Computed values

[DFT (r2SCAN)] double perovskite NbScBa2O6: position of the highest-frequency peak in the oxygen NQR spectrum = 0.042 MHz
[DFT (r2SCAN)] PtLaSr2O6 (#225): position of the highest-frequency peak in the oxygen NQR spectrum = 1.43 MHz
[r2SCAN+U] CuAgK2F6 (#225): position of the highest-frequency peak in the copper NQR spectrum = 0.096 MHz, electric field gradient Vzz at F = 13.4 ×10²¹ V/m², F-site field-gradient asymmetry parameter = 0.00
[DFT (r2SCAN)] VHfBa2S6 (#225): position of the highest-frequency peak in the sulfur NQR spectrum = 2.97 MHz
[r2SCAN+U] W4LaO12 (#229): position of the highest-frequency peak in the oxygen NQR spectrum = 0.505 MHz
[DFT (r2SCAN)] Ba2HoTaO6 (Fm-3m): position of the highest-frequency peak in the oxygen NQR spectrum = 0.160 MHz